Simulation summary

## tetragonal Au1 Ir1 Nb1 Zn1 in P4mm, #99
r²SCAN results
ΔH_f: -0.38 eV/atom

## rhombohedral Cd4 S2 Se3 Zn1 in R3m, #160, under biaxial strain of +2% in the (0001) plane
r²SCAN results
calculated band gap: 1.07 eV

## ScCrRu2C in P4/mmm, 99Ru Mössbauer spectrum
r²SCAN results
δ_IS (Ru, rel. to Ru metal): -0.24 mm/s
Mössbauer quadrupole coupling of ruthenium: 0.52 mm/s
principal EFG component V_zz at the Ru site: 6.70 ×10²¹ V/m²
Ru-site field-gradient asymmetry parameter: 0.86

## orthorhombic Ba2 Pd1 Si1 in Amm2, #38
r²SCAN results
principal EFG component V_zz at the Pd site: -16.8 ×10²¹ V/m²
Pd-site field-gradient asymmetry parameter: 0.05
magnitude of the Pd quadrupole coupling constant: 267 MHz
Pd NQR frequency ν_NQR (highest line): 80.2 MHz
principal EFG component V_zz at the Si site: -1.65 ×10²¹ V/m²
Si-site field-gradient asymmetry parameter: 0.42

## tetragonal Ba2 Ir3 Pd1 Sb4(001) surface in P4̄m2, #115, outermost layer Sb, subsurface IrPd
r²SCAN results
vacuum work function: 4.54 eV

## tetragonal Al1 Cu3 Ge4 Sr2 in P4̄m2, #115
r²SCAN results
C11: 129 GPa
C12: 38.2 GPa
C13: 61.6 GPa
C33: 124 GPa
C44: 52.3 GPa
C66: 43.2 GPa

## monoclinic Ca2 Lu1 O6 Ru1 in P2₁/c, #14
r²SCAN results
upper limit of the phonon spectrum: 743 cm⁻¹
average phonon frequency ⟨ω⟩: 327 cm⁻¹
T_D derived from the average phonon frequency: 628 K
width of the largest phonon bandgap: 98 cm⁻¹
phonon zero-point energy E_ZP: 60.9 meV/atom
c_V(298 K): 0.439 J g⁻¹ K⁻¹

## KPb2UBr8 in P2/m
HSE results
maximum absolute local magnetic moment on U (atomic-sphere integration): 2.78 μ_B

## YCu8Al4 in I4/mmm
r²SCAN results
optical reflectivity R at 450 nm: 49 %
optical reflectivity R at 550 nm: 57 %
optical reflectivity R at 633 nm: 66 %
optical reflectivity R at 650 nm: 68 %

## trigonal Cu1 P2 S6 Y1 in P3̄1c, #163
r2SCAN+D3(BJ) results
crystal density: 3.207 g/cm³
mean nearest-neighbour distance: 2.150 Å
lattice constant a: 6.141 Å
cell parameter along the c axis: 12.90 Å
mean radius of the first coordination shell around the sulfur site: 2.021 Å

## orthorhombic Cu3 La4 Pt1 in Pmm2, #25
r²SCAN results
ΔH_f: -0.43 eV/atom

## LiMgAs in P4/nmm
r2SCAN+rVV10 results
cell volume per atom: 19.8 A^3/atom

## monoclinic Mg4 Mo2 O9 in C2/c, #15
r2SCAN+U shifted to the HSE06 gap results
refractive index along the b axis at 589 nm: 2.14
refractive index at 589 nm for light polarized at 28° to a: 2.25
principal refractive index at 589 nm (axis inclined 29° to c): 2.46

## tetragonal Al3 As1 N2 in I4̄m2, #119, under biaxial strain of +1.5% in the (001) plane
DFT-LDA results
density of states within about 0.2 eV of the Fermi energy: 0.052 states/eV per atom
strain-induced change in total energy: 0.860 meV/atom
mean biaxial stress (tension positive): 1.303 GPa

## triclinic Cl8 Cu2 Rb1 Sn1 in P1̄, #2
r2SCAN+rVV10 results
closest Cu–Cl contact distance: 2.22 Å
closest Sn–Cl contact distance: 2.39 Å
closest Rb–Cl contact distance: 3.27 Å

## cubic Co4 Ir1 Ti1 in F4̄3m, #216
r²SCAN results
fractional change in magnetic moment per fractional change in volume: 0.84
B: 226 GPa

## tetragonal Ca1 Cu5 Sc4 in P4/mmm, #123
r²SCAN results
average Bader volume of Ca: 14.6 Å³
average Bader volume of Sc: 11.7 Å³
average Bader volume of Cu: 23.4 Å³

## rhombohedral Ba6 Ni5 O15 in R32, #155
r²SCAN results
remark: the magnetic order is undecided
highest magnetic moment on any atom: 1.62 μ_B
μ_0M_s: 0.06 T
E(lowest non-FM order) − E(FM): 0.0 meV per magnetic atom

## tetragonal Ag1 Ca1 F1 Se1 in P4/nmm, #129
r²SCAN results
energy separation between the two highest valence bands: 0.00 eV

## tetragonal Ga2 Ge1 Zr5 in I4/mcm, #140
r²SCAN results
spin-wave bandwidth: 657 meV

## rhombohedral Mg5 S1 Se1 Te3 in R3m, #160
PET-MAD-S 1.6 (machine-learned potential) results
cell volume per atom: 29.8 A^3/atom

## trigonal Al1 As1 In1 P1 in P3m1, #156
HSE results
calculated E_g^dir: 2.033 eV

## monoclinic P6 Sb4 Se18(104̄) surface in P2₁/c, #14, outermost layer Se, subsurface Se and Se, from the bulk band edges
HSE results
valence band maximum below the vacuum level: 6.16 eV

## monoclinic Bi1 Rh2 Sn1 in P2₁/c, #14
r²SCAN results
N(E_F): 0.22 per eV per atom